[r2SCAN, harmonic] Zr3MgN4 (Pm-3m), element: Mg: upper-to-lower edge frequency ratio of the lowest phonon band gap (r2SCAN, 1 if no gap) = 1.07, zero-point energy (ZPE) calculated with r2SCAN = 66.4 meV atom⁻¹, vibrational contribution to the entropy at 298 K using the r²SCAN functional = 137.6 J/(mol K), average vibrational frequency of Mg (r2SCAN) = 296 cm⁻¹, average force constant of the Mg atoms from the r2SCAN meta-GGA = 130 N/m, single-axis r.m.s. atomic displacement √⟨u²⟩ of Mg at T = 0 K (r2SCAN meta-GGA) = 0.0497 Å
[r2SCAN, harmonic] GaTi3C4 (Pm-3m): upper-to-lower edge frequency ratio of the lowest phonon band gap (r2SCAN, 1 if no gap) = 1, zero-point energy (ZPE) calculated with r2SCAN = 72.6 meV atom⁻¹, vibrational contribution to the entropy at 298 K using the r²SCAN functional = 128.8 J/(mol K)